Simulation summary

Ta4Mn3Fe (Pmmm, #47) | r²SCAN | imaginary dielectric function ε2 (interband only) at 0.5 eV 22 | imaginary dielectric function ε2 (interband only) at 0.75 eV 18 | imaginary dielectric function ε2 (interband only) at 1 eV 16 | imaginary dielectric function ε2 (interband only) at 1.25 eV 21 | imaginary dielectric function ε2 (interband only) at 1.5 eV 28 | imaginary dielectric function ε2 (interband only) at 2 eV 33
PtSbSe (P213, #198) | r²SCAN | electron–phonon coupling constant λ 0.49 | percentage of the electron-phonon coupling constant λ from the three lowest branches 15 % | superconducting transition temperature 0.88 K | Tc^aniso 1.0 K | Tc^McMillan 1.0 K | Tc^AD 1.0 K
Na3PaTi2S6 (C2/m, #12) | r²SCAN | effective mass of electrons 5.50 m₀
Sc6Mg2C (Fm-3m, #225) | GGA-PBEsol | total magnetic moment per atom 0.00 μB/atom
Na2Pd3B (P6/mmm, #191) | LDA | total magnetic moment per atom 0.00 μB/atom
Fe4Rh5Au (P4/mmm) | r²SCAN | V/N 13.9 A^3/atom
Ag4P2S7 (C2/c), F on S's site, site 8f at 0.0 0.37 0.6, in the growth that favours it most | r²SCAN with HSE06 band edges | formation energy in the +1 charge state with the Fermi level at the valence band maximum -0.14 eV | formation energy in the 0 charge state with the Fermi level at the valence band maximum 1.81 eV | formation energy in the -1 charge state with the Fermi level at the valence band maximum 3.16 eV
Mn3Co4Ga (I4/mmm, #139) | r²SCAN | C_abs/V of a small sphere in water (400–700 nm) 8.5 μm²/μm³ | C_abs/V of a small sphere in water (700–1350 nm) 7.6 μm²/μm³
BaSr2As4 (Fdd2, #43), 600 K | r²SCAN+rVV10 | lattice thermal conductivity along the a axis within a single 100 nm grain 0.65 W m⁻¹ K⁻¹ | κL ∥ b (within one 100 nm grain) 0.68 W m⁻¹ K⁻¹ | c-axis lattice thermal conductivity of a single 100 nm grain 0.58 W m⁻¹ K⁻¹
CuGa2Cl8 (P21/c) | r²SCAN+U+rVV10 | Cu local moment 0.60 μ_B
Ca2LiGa3Al4 (P-4m2, #115) | WC | V/N 19.9 A^3/atom
SrIn2Sn2 (I4/mmm, #139) | r²SCAN | Drude plasma frequency 6.05 eV | rms band velocity at the Fermi level 11.3 ×10⁵ m/s | ρ0λ product 16.5 ×10⁻¹⁶ Ω m² | minimum plasma frequency 2.40 eV | plasma frequency along the direction where it is highest 7.22 eV | product of resistivity and electron mean free path along the most favourable axis 11.9 ×10⁻¹⁶ Ω m²
Nb2Se (C2/m, #12), 300 K | r²SCAN | κ-weighted median phonon group velocity for transport along the most conductive direction 1.9 km/s | median heat-carrier lifetime in the most thermally conductive direction 10 ps
C30H34O8 (P-1, #2) | r²SCAN+rVV10 | minimum C–H interatomic distance 1.08 angstrom | minimum C–O interatomic distance 1.35 angstrom | dNN(C–C) 1.36 angstrom
AgNbS2 (P63/mmc, #194) | r²SCAN | 4d orbital population per Ag atom (occupied states) 9.8 | occupied Ag 4d band center relative to the Fermi level -4.82 eV | 4d orbital population per Nb atom (occupied states) 4.2 | occupied Nb 4d band center relative to the Fermi level -3.20 eV | 3p orbital population per S atom (occupied states) 4.5 | occupied S 3p band center relative to the Fermi level -4.27 eV
CsAuS2 (P4/mbm, #127) | r²SCAN+rVV10 | computed energy band gap 1.19 eV
Ge/GaAs0.375P0.375Sb0.25 on GaAs(110) | HSE06 + SOC (remark: this method failed a lab check: barrier for electrons) | CBO (GaAs0.375P0.375Sb0.25 − Ge) 0.241 eV
ordered YTe0.2Se0.8 (C2/m, #12) | r²SCAN+rVV10 | formation enthalpy -1.93 eV/atom
ScAu2Al (Fm-3m) | r²SCAN | mean atoms-in-molecules (AIM) basin volume for Sc 10.2 Å3 | mean atoms-in-molecules (AIM) basin volume for Au 25.0 Å3 | mean atoms-in-molecules (AIM) basin volume for Al 9.9 Å3
Y2Pt3Si (R-3m, #166) | r²SCAN | V/N 18.0 A^3/atom
TiTaFeCo (F-43m), neutral Ta-on-Co antisite, 32-atom cell | GGA-PBEsol | electronic density of states near the Fermi level (within about 0.4 eV) 0.901 states/eV per atom | DOS spin polarization near EF 19.55 % | maximum site-projected spin moment 1.019 μ_B
Cu4SbP10 (R3m, #160) | r²SCAN | K0 82 GPa
tantalum pentoxide (Cm, #8) | r²SCAN | 5d orbital population per Ta atom (occupied states) 2.3 | tantalum 5d band centre (filled states only, valence band top at zero) -3.83 eV | 2p orbital population per O atom (occupied states) 4.9 | oxygen 2p band centre (filled states only, valence band top at zero) -2.53 eV
Cs3RbCl4 (Cmmm) | GGA-PBEsol | lowest zone-center optical phonon frequency (negative if imaginary) 31.76 cm^-1 | average high-frequency dielectric constant 2.477 | static refractive index n(0) averaged over directions 1.574
RuAl5 (P2/m, #10) | r²SCAN | calculated density 4.391 g/cm^3 | average distance from each atom to its closest neighbor 2.647 angstrom | cell length a 4.635 angstrom | lattice constant b 2.932 angstrom | unit-cell parameter c 6.565 angstrom | lattice parameter β (conventional cell) 90.55 degrees
Ag2MgF8 (P21/c), (001) surface, ending in F (out of AgF) over F, Ag (out of AgF), F, F, Mg, F, F, AgF, F, F, AgF and F, from the bulk band edges | r²SCAN | E_vac − E_CBM 8.21 eV
Ba3RhBi (Pm-3m, #221) | r²SCAN+rVV10 | Vzz(Ba) 6.55 ×10²¹ V/m² | barium electric field gradient (EFG) asymmetry parameter 0.00 | Ba quadrupolar coupling constant CQ (absolute value) 37.4 MHz | maximum barium nuclear quadrupole resonance (NQR) frequency 18.7 MHz | Vzz(Rh) 0.00 ×10²¹ V/m² | Vzz(Bi) 0.00 ×10²¹ V/m²
HgTi2I6 (C2/m) | r²SCAN+U+rVV10 | Curie temperature TC 9.1 K | mean-field ordering temperature 32 K | paramagnetic Curie–Weiss temperature 32 K | bandwidth of the spin-wave dispersion 29 meV
Li2MgCrF6 (P1, #1) | r²SCAN+U | DOS effective mass md* of the conduction band 16 m₀ | 300 K effective density of conduction-band states NC 1.5e+21 cm⁻³ | energy of the next same-spin conduction band above the lowest conduction band 1.11 eV | separation between the spin-up and spin-down conduction band minima 1.09 eV | effective mass of a hole (m*h) 24 m₀ | valence band DOS mass 15 m₀
C10H8N2O7P2Sn3 (P-1, #2) | r²SCAN+rVV10 | E_hull 174 meV/atom | cohesive energy Ec 5.14 eV/atom | calculated density 2.91 g/cm^3 | formation energy with SOC -0.678 eV/atom
palladium tetrafluoride (Cmce, #64) | r²SCAN+rVV10 | imaginary dielectric function ε2 (interband only) at 0.5 eV 3.7 | imaginary dielectric function ε2 (interband only) at 0.75 eV 6.3 | imaginary dielectric function ε2 (interband only) at 1 eV 8.6 | imaginary dielectric function ε2 (interband only) at 1.25 eV 4.0 | imaginary dielectric function ε2 (interband only) at 1.5 eV 1.3 | imaginary dielectric function ε2 (interband only) at 2 eV 1.3
IrPtCuAl (F-43m, #216) | r²SCAN | V/N 13.4 A^3/atom